Calculated properties

Q: What does DFT-r2SCAN give for TiSi in Cmcm?
A: The unit cell volume is 118.0 Å³ and the number of formula units Z is 4.

Q: What does DFT (LDA) give for dimagnesium silicide (Mg2Si) in #225?
A: The unit-cell volume (12 atoms) is 245.3 Å³.